IrPdTe4 in No. 10 by r2SCAN+rVV10 => real part of the dielectric function at 633 nm -2.8, imaginary permittivity ε″ at 633 nm 25
CoInTaSe3 in P21/m by r²SCAN => magnetisation μ0M 0.099 T, degree of spin polarisation at the Fermi energy -32 %
ZnSiAsP in Cc by r²SCAN => elastic constant C44 70.4 GPa, elastic constant C55 70.5 GPa, elastic constant C66 39.6 GPa, elastic constant C15 -0.8 GPa, elastic constant C25 1.2 GPa, elastic constant C35 -1.1 GPa
Ga2ZnRh4Fe in No. 123 by r²SCAN => ρλ along the worst axis 26.6 ×10⁻¹⁶ Ω m², transport spin polarization 46 %
Ni4MoV in No. 47, 1/1 superlattice by PET-OMat-S (machine-learned potential) => bulk elastic modulus 210 GPa
Cr (110)/K-terminated KMgF3 (001) (cubic perovskite type) interface by r2SCAN+rVV10 with HSE06 band edges => electron Schottky barrier 4.09 eV
InAlZn4La6 in No. 139 by SevenNet-l3i5 (machine-learned potential) => min. optical phonon freq. at Γ (imag. as negative) 43.60 cm^-1
C2H2AgClN2S2 in P212121, (001) surface, ending in S over Ag by r2SCAN+rVV10 => surface energy σ 0.34 J/m2
AlIrCoSc in No. 216 by r²SCAN => minimum Co–Al interatomic distance 2.65 Å, minimum Sc–Co interatomic distance 2.65 Å, minimum Sc–Ir interatomic distance 2.65 Å
C30H22N4O8 in No. 2 by r2SCAN+rVV10 => electron band mass 17.00 m_0
CuMoTiHf in No. 99 by TM => average DOS within approximately ±0.2 eV of the Fermi level 0.920 states/eV per atom, mean Fermi speed 3.504 10⁵ m/s
InCuTe2 in No. 122, -1% uniaxial strain parallel to [100] by GGA-PBEsol => min. optical phonon freq. at Γ (imag. as negative) 47.84 cm^-1
Al2CoFe4 in No. 166 by GGA-PBEsol => E_form -0.26 eV atom⁻¹
Tl4CaCd3F12 in Im-3m by r²SCAN => mean Bader effective charge QB of Tl 0.88 e, mean Bader effective charge QB of Ca 1.66 e, mean Bader effective charge QB of Cd 1.50 e, mean Bader effective charge QB of F -0.81 e
BiBr3 in No. 12 by r2SCAN with spin–orbit coupling => spin splitting ΔEVB 0.00 meV, linear spin-splitting coefficient for holes 0.00 eV Å, conduction-band spin splitting Δc 0.00 meV, linear spin-splitting coefficient of the conduction band 0.00 eV Å
BiScBa in No. 139 by r2SCAN+rVV10 => ρλ along the worst axis 202 ×10⁻¹⁶ Ω m², transport spin polarization 59 %
ScS in P63/mmc by r²SCAN => mean Bader effective charge QB of Sc 1.61 e, mean Bader effective charge QB of S -1.61 e
Hf7ZrO16 in P-1, O vacancy, site 2i at 0.24 0.95 0.36 by DD-RSH-CAM (remark: further charges may be stable) => charge-state transition level (2+/1+) referenced to the VBM 4.24 eV, charge-state transition level (2+/1+) under the CBM 2.46 eV, charge-state transition level (1+/0) referenced to the VBM 4.84 eV, charge-state transition level (1+/0) under the CBM 1.87 eV
Ag(C4H4N2)(NO2) in No. 15 by r2SCAN with spin–orbit coupling => ratio of electrical conductivity to relaxation time along the highest-conductivity axis at 900 K without doping 0.00024 ×10¹⁸ per Ω m s, undoped electrical conductivity over relaxation time along the second principal axis at 900 K 0.00021 ×10¹⁸ per Ω m s, intrinsic conductivity per relaxation time σ/τ at 900 K along the least conductive axis 0.00017 ×10¹⁸ per Ω m s
O1-NiO2 by HSE06+D3 => calculated smallest valence-to-conduction band gap at the same k-point 2.840 eV
Pt4Si in I4/m by r²SCAN => EFG asymmetry (Si) 0.00
Mn4Al3 in C2/m by r²SCAN => elastic constant C46 3.8 GPa
GeBrF in No. 11 by r2SCAN+rVV10 => energy above the convex hull 40 meV atom⁻¹, cohesion energy 3.50 eV atom⁻¹, mass density 4.14 g cm⁻³
PtNi4 in No. 74 by r²SCAN => mean Ni Bader volume 10.4 Å³, mean Pt Bader volume 16.9 Å³